[DFT-r2SCAN] monoclinic Au8BiGe2 in C2/m, No. 12: interband ε2 (0.5 eV) = 115, interband ε2 (0.75 eV) = 90, interband ε2 (1 eV) = 61, interband ε2 (1.25 eV) = 39, interband ε2 (1.5 eV) = 32, interband ε2 (2 eV) = 20
[DFT-r2SCAN] tetragonal AuRhTiZn in P4mm, No. 99: interband ε2 (0.5 eV) = 69, interband ε2 (0.75 eV) = 49, interband ε2 (1 eV) = 49, interband ε2 (1.25 eV) = 35, interband ε2 (1.5 eV) = 29, interband ε2 (2 eV) = 17
[r²SCAN+rVV10] rhombohedral CaCu in R-3m, No. 166: interband ε2 (0.5 eV) = 63, interband ε2 (0.75 eV) = 35, interband ε2 (1 eV) = 15, interband ε2 (1.25 eV) = 16, interband ε2 (1.5 eV) = 12, interband ε2 (2 eV) = 4.7
[DFT-r2SCAN] orthorhombic Ba3Si2Zn3 in Cmcm, No. 63: interband ε2 (0.5 eV) = 29, interband ε2 (0.75 eV) = 18, interband ε2 (1 eV) = 19, interband ε2 (1.25 eV) = 18, interband ε2 (1.5 eV) = 18, interband ε2 (2 eV) = 14
[r²SCAN+rVV10] LiSc2Te3 in Immm: interband ε2 (3 eV) = 11, interband ε2 (5 eV) = 7.2
[DFT-r2SCAN] Mg4GaGe3 in Pmm2: interband ε2 (0.5 eV) = 43, interband ε2 (0.75 eV) = 17, interband ε2 (1 eV) = 12, interband ε2 (1.25 eV) = 13, interband ε2 (1.5 eV) = 13, interband ε2 (2 eV) = 21
[DFT-r2SCAN] Zr5SnGe2 in I4/mcm: interband ε2 (0.5 eV) = 77, interband ε2 (0.75 eV) = 37, interband ε2 (1 eV) = 24, interband ε2 (1.25 eV) = 18, interband ε2 (1.5 eV) = 16, interband ε2 (2 eV) = 16
[DFT-r2SCAN] tetragonal AlCrFe in I4mm, No. 107: interband ε2 (3 eV) = 16, interband ε2 (5 eV) = 9.3
[DFT-r2SCAN] La2Pd4Ge3Bi in P-4m2: interband ε2 (3 eV) = 8.7, interband ε2 (5 eV) = 8.3
[DFT-r2SCAN] tetragonal Al2Zn in I4/mmm, No. 139: interband ε2 (3 eV) = 9.0, interband ε2 (5 eV) = 1.4
[DFT-r2SCAN] tetragonal Al4Cr2Zr in I4/mmm, No. 139: interband ε2 (0.5 eV) = 58, interband ε2 (0.75 eV) = 39, interband ε2 (1 eV) = 28, interband ε2 (1.25 eV) = 25, interband ε2 (1.5 eV) = 25, interband ε2 (2 eV) = 22
[DFT-r2SCAN] orthorhombic AlIrZr in Amm2, No. 38: interband ε2 (0.5 eV) = 80, interband ε2 (0.75 eV) = 64, interband ε2 (1 eV) = 44, interband ε2 (1.25 eV) = 34, interband ε2 (1.5 eV) = 32, interband ε2 (2 eV) = 22